Simulation summary

BiInS3 (Pnma)
functional: PBEsol
mean electronic relative permittivity: 10.48
long-wavelength refractive index (mean over directions): 3.237

Sb4O2S3 (P-1)
functional: r²SCAN+rVV10
energy above hull: 100 meV/atom
cohesive energy: 3.52 eV/atom
density: 4.75 g/cm³
formation energy with spin-orbit coupling: -0.608 eV/atom

AuNb6Ti (Amm2)
functional: r2SCAN
mean Bader charge (Ti): 1.02 e
mean Bader charge (Nb): 0.09 e
mean Bader charge (Au): -1.55 e

Ru5Ti4Hf (P4/mmm)
functional: r2SCAN
formation energy: -0.8 eV per atom